Simulation summary

Formula  Symmetry  Method  Result
orthorhombic GaIn2La5  Pbam, orthorhombic  r2SCAN  distance to the convex hull 13 meV/atom; energy of cohesion 3.95 eV per atom; density of states at the Fermi energy 0.67 per eV per atom; unrenormalized Sommerfeld coefficient γ_0 12.72 mJ/(mol K²); ρ_calc 6.48 g/cc
monoclinic Hf2PdO5  C2, monoclinic  PET-MAD, harmonic, at constant volume, on a structure that the potential relaxed and DFT didn't  harmonic vibrational heat capacity at T = 298 K using a machine-learning force field (MLFF) 152.8 J/(mol K)